Task: estimate the r2SCAN meta-GGA result for hexagonal ZnZr₃C₂ [P6₃/mmc, No. 194].
Answer: electrons per atom (filled shells, Zr 4d) 2.9, electrons per atom (filled shells, Zn 3d) 9.9, band centre from the Fermi level (filled shells, Zn 3d) -6.77 eV, electrons per atom (filled shells, C 2p) 3.3 and band centre from the Fermi level (filled shells, C 2p) -2.91 eV

Task: estimate the SevenNet-0 (machine-learned potential) result for tetragonal Hf₃Ca₄O₁₀ [I4/mmm, No. 139] (remark: without LO-TO splitting).
Answer: top optical phonon 795 cm⁻¹